Calculations on the (10-11) surface of Ca2MnPt3 [R-3m] (ending in half a plane of Pt over Ca) with DFT (r2SCAN) yield a surface energy γ of 1.30 J/m2.

Calculations on PbAu2Ag [Cmc2_1, orthorhombic] (biaxially strained by -2.25% in the (100) plane) with DFT (PBEsol) yield a mean in-plane normal stress in the tension-positive convention of -0.278 GPa.

With DFT (r2SCAN), we obtain for Ru2TbP2 [I4/mmm, tetragonal] a lightness (L*) of 73, an a* of 1, a b* value of 5 and a chroma (C*ab) of 5.

With hybrid DFT (HSE06), we obtain for Mg6GeO8 [Fm-3m, cubic] a computed band gap of 6.18 eV.

Calculations on AuGeSiP3 [Cm, monoclinic] with DFT (r2SCAN) yield a N(EF) of 0.10 per eV per atom.

Calculations on SnHfFe2 [Fm-3m, cubic] with DFT (r2SCAN) yield an ε2^inter(0.5 eV) of 54, an ε2^inter(0.75 eV) of 35, an ε2^inter(1 eV) of 36, an ε2^inter(1.25 eV) of 27, an ε2^inter(1.5 eV) of 20 and an ε2^inter(2 eV) of 13.

With hybrid DFT (HSE06), we obtain for Yb2CoS2O14Te2 [P-1, triclinic] a magnitude of the largest Co magnetic moment within atomic spheres of 2.62 μB and a magnitude of the largest Yb magnetic moment within atomic spheres of 0.99 μB.

Calculations on a substitutional hafnium impurity at the germanium site paired with interstitial hydrogen (Hf_Ge–H_i) in quartz-type GeO2 with hybrid DFT (HSE06) yield a metastable (+1/0) CTL above the VBM of 5.37 eV and a metastable (+1/0) CTL below the CBM of 0.10 eV.